Simulation summary

Calculations on a CaLu2O4(100) slab in #62 (top layer Ca, then O) with r2SCAN meta-GGA yield a surface energy of 1.22 J/m2.
Calculations on a BFeMn(100) slab in #12 with r2SCAN meta-GGA yield a surface energy of 2.31 J/m2.
With r2SCAN meta-GGA, we obtain for a Rh4Sc5Si10(100) slab in #127 (top layer a half-occupied layer of ScSi2, then Rh, Si, Sc, Si, Si, Sc, Si, Rh, Rh, Si, Sc, Si, Si, Sc, Si, Rh, ScSi2 and Rh) a surface energy of 1.68 J/m2.
Calculations on an IrNi(001) slab in #141 (top layer IrNi, then IrNi) with r2SCAN meta-GGA yield a surface energy of 3.18 J/m2.